First-principles data

Formula & Space group & Functional & Result \\
\hline
Sc4AsSb2Bi & P2/m & PET-MAD-S 1.6 (machine-learned potential) & bulk modulus 68 GPa \\
BaPbP2O7 & Pnma & r²SCAN shifted to the HSE06 gap + spin-orbit coupling & threshold energy for direct absorption of 1 per micrometer 5.64 eV; theoretical excess of the optical onset over the energy gap 0.13 eV; threshold energy for direct absorption of 10 per micrometer 5.72 eV; α at 589 nm (direct transitions only) 0.00 per μm; η_max of an ideal 0.5 μm thick solar cell (direct transitions only) 0.0 % \\
In2Mg2Rh & I4_1/amd, No. 141 & r2SCAN & main component V_zz of the EFG tensor at In -11.7 ×10²¹ V/m²; η of the EFG at In 0.09; unsigned quadrupole coupling constant (QCC) of In 219 MHz; highest NQR transition frequency for In 36.5 MHz \\
FeO8V3Zn2 & R-3m, No. 166 & r²SCAN+U & effective mass of holes in the a–b plane 5.7 m_e; hole effective mass along [001] 2.6 m_e \\